CaMn3Ge2 (P63/mmc)
functional: r2SCAN meta-GGA
energy above the hull (EAH): 62 meV per atom
energy of cohesion: 3.62 eV atom⁻¹
N(EF): 0.46 per eV per atom
band-structure Sommerfeld coefficient γ_band: 6.48 mJ/(mol K²)
volumetric mass density: 5.21 g/cm3

La2MgGe3 (Pnma)
functional: r2SCAN meta-GGA
energy above the hull (EAH): 0.0 meV per atom
energy of cohesion: 4.35 eV atom⁻¹
N(EF): 0.11 per eV per atom
band-structure Sommerfeld coefficient γ_band: 1.56 mJ/(mol K²)
volumetric mass density: 5.70 g/cm3

Li3Pa2USe6 (#12)
functional: r2SCAN meta-GGA
energy above the hull (EAH): 29 meV per atom
energy of cohesion: 4.70 eV atom⁻¹
N(EF): 0.38 per eV per atom
band-structure Sommerfeld coefficient γ_band: 10.8 mJ/(mol K²)
volumetric mass density: 6.96 g/cm3
formation energy with SOC: -1.516 eV atom⁻¹

Sc3C4 (#128)
functional: r2SCAN meta-GGA
energy above the hull (EAH): 0.0 meV per atom
energy of cohesion: 6.63 eV atom⁻¹
N(EF): 0.19 per eV per atom
band-structure Sommerfeld coefficient γ_band: 3.08 mJ/(mol K²)
volumetric mass density: 3.59 g/cm3

Sn4Bi2P (#166)
functional: r2SCAN+rVV10
energy above the hull (EAH): 89 meV per atom
energy of cohesion: 3.14 eV atom⁻¹
N(EF): 0.36 per eV per atom
band-structure Sommerfeld coefficient γ_band: 5.88 mJ/(mol K²)
volumetric mass density: 7.77 g/cm3
formation energy with SOC: 0.077 eV atom⁻¹

ZrNi (Pmma)
functional: r2SCAN meta-GGA
energy above the hull (EAH): 75 meV per atom
energy of cohesion: 5.55 eV atom⁻¹
N(EF): 0.53 per eV per atom
band-structure Sommerfeld coefficient γ_band: 2.48 mJ/(mol K²)
volumetric mass density: 7.57 g/cm3
observed: ZrNi (B33 (CrB type), Cmcm): cohesive energy 5.88 eV per atom; ZrNi (CrB type, Cmcm): Sommerfeld coefficient 4 mJ/(mol K²)

Sr2Au4In3Al (#115)
functional: r2SCAN meta-GGA
energy above the hull (EAH): 53 meV per atom
energy of cohesion: 3.42 eV atom⁻¹
N(EF): 0.42 per eV per atom
band-structure Sommerfeld coefficient γ_band: 10.0 mJ/(mol K²)
volumetric mass density: 9.17 g/cm3
formation energy with SOC: -0.623 eV atom⁻¹

HfZr4C5 (I4/mmm)
functional: r2SCAN meta-GGA
energy above the hull (EAH): 3 meV per atom
energy of cohesion: 7.74 eV atom⁻¹
N(EF): 0.12 per eV per atom
band-structure Sommerfeld coefficient γ_band: 2.9 mJ/(mol K²)
volumetric mass density: 7.73 g/cm3
formation energy with SOC: -1.017 eV atom⁻¹

MoMnFe (#166)
functional: r2SCAN meta-GGA
energy above the hull (EAH): 149 meV per atom
energy of cohesion: 4.36 eV atom⁻¹
N(EF): 0.84 per eV per atom
band-structure Sommerfeld coefficient γ_band: 5.97 mJ/(mol K²)
volumetric mass density: 8.89 g/cm3

La2InSe (#63)
functional: r2SCAN+rVV10
energy above the hull (EAH): 41 meV per atom
energy of cohesion: 4.88 eV atom⁻¹
N(EF): 0.61 per eV per atom
band-structure Sommerfeld coefficient γ_band: 5.72 mJ/(mol K²)
volumetric mass density: 6.42 g/cm3

MnPd2Cu5 (#55)
functional: r2SCAN meta-GGA
energy above the hull (EAH): 21 meV per atom
energy of cohesion: 4.03 eV atom⁻¹
N(EF): 0.26 per eV per atom
band-structure Sommerfeld coefficient γ_band: 4.88 mJ/(mol K²)
volumetric mass density: 9.50 g/cm3

IrAuZn2 (#123)
functional: r2SCAN meta-GGA
energy above the hull (EAH): 7 meV per atom
energy of cohesion: 3.61 eV atom⁻¹
N(EF): 0.23 per eV per atom
band-structure Sommerfeld coefficient γ_band: 2.16 mJ/(mol K²)
volumetric mass density: 14.99 g/cm3
formation energy with SOC: -0.243 eV atom⁻¹

Sc4Co3Au (#123)
functional: r2SCAN meta-GGA
energy above the hull (EAH): 6 meV per atom
energy of cohesion: 4.66 eV atom⁻¹
N(EF): 0.40 per eV per atom
band-structure Sommerfeld coefficient γ_band: 7.52 mJ/(mol K²)
volumetric mass density: 6.88 g/cm3
formation energy with SOC: -0.459 eV atom⁻¹

Cr3C (Cmcm)
functional: r2SCAN meta-GGA
energy above the hull (EAH): 116 meV per atom
energy of cohesion: 4.41 eV atom⁻¹
N(EF): 0.74 per eV per atom
band-structure Sommerfeld coefficient γ_band: 6.96 mJ/(mol K²)
volumetric mass density: 6.87 g/cm3

SrLaNiO4 (#63)
functional: r2SCAN+U
energy above the hull (EAH): 9 meV per atom
N(EF): 0.11 per eV per atom
band-structure Sommerfeld coefficient γ_band: 1.89 mJ/(mol K²)
volumetric mass density: 6.37 g/cm3

MgAgGa (#107)
functional: r2SCAN meta-GGA
energy above the hull (EAH): 59 meV per atom
energy of cohesion: 2.57 eV atom⁻¹
N(EF): 0.27 per eV per atom
band-structure Sommerfeld coefficient γ_band: 1.92 mJ/(mol K²)
volumetric mass density: 6.30 g/cm3

Sr3Cu4Ge4 (#71)
functional: r2SCAN meta-GGA
energy above the hull (EAH): 30 meV per atom
energy of cohesion: 3.75 eV atom⁻¹
N(EF): 0.40 per eV per atom
band-structure Sommerfeld coefficient γ_band: 10.4 mJ/(mol K²)
volumetric mass density: 5.84 g/cm3

Pd6AuZn (#123)
functional: r2SCAN meta-GGA
energy above the hull (EAH): 8 meV per atom
energy of cohesion: 3.89 eV atom⁻¹
N(EF): 1.03 per eV per atom
band-structure Sommerfeld coefficient γ_band: 19.36 mJ/(mol K²)
volumetric mass density: 12.46 g/cm3
formation energy with SOC: -0.206 eV atom⁻¹

V4Mo5 (#12)
functional: r2SCAN meta-GGA
energy above the hull (EAH): 0.0 meV per atom
energy of cohesion: 5.34 eV atom⁻¹
N(EF): 0.57 per eV per atom
band-structure Sommerfeld coefficient γ_band: 12.06 mJ/(mol K²)
volumetric mass density: 8.70 g/cm3

FeNi12Sn3 (P4/mmm)
functional: r2SCAN meta-GGA
energy above the hull (EAH): 17 meV per atom
energy of cohesion: 4.51 eV atom⁻¹
N(EF): 0.45 per eV per atom
band-structure Sommerfeld coefficient γ_band: 17.0 mJ/(mol K²)
volumetric mass density: 9.54 g/cm3
formation energy with SOC: -0.117 eV atom⁻¹

TaRuRhIn (#216)
functional: r2SCAN meta-GGA
energy above the hull (EAH): 68 meV per atom
energy of cohesion: 5.94 eV atom⁻¹
N(EF): 0.50 per eV per atom
band-structure Sommerfeld coefficient γ_band: 4.72 mJ/(mol K²)
volumetric mass density: 12.92 g/cm3
formation energy with SOC: -0.421 eV atom⁻¹

NbRuPd2 (#123)
functional: r2SCAN meta-GGA
energy above the hull (EAH): 63 meV per atom
energy of cohesion: 5.53 eV atom⁻¹
N(EF): 0.83 per eV per atom
band-structure Sommerfeld coefficient γ_band: 7.80 mJ/(mol K²)
volumetric mass density: 11.3 g/cm3

Y8CAs3Se3 (#166)
functional: r2SCAN+rVV10
energy above the hull (EAH): 67 meV per atom
energy of cohesion: 5.63 eV atom⁻¹
N(EF): 0.48 per eV per atom
band-structure Sommerfeld coefficient γ_band: 17.1 mJ/(mol K²)
volumetric mass density: 5.32 g/cm3

FePtSb4 (#10)
functional: r2SCAN meta-GGA
energy above the hull (EAH): 52 meV per atom
energy of cohesion: 3.64 eV atom⁻¹
N(EF): 0.23 per eV per atom
band-structure Sommerfeld coefficient γ_band: 3.24 mJ/(mol K²)
volumetric mass density: 9.15 g/cm3
formation energy with SOC: -0.210 eV atom⁻¹